We ran MS-PBEl on TaW4Mo5 (space group P4/mmm) and found that its unit cell volume (Z = 1) is 158.2 Å³.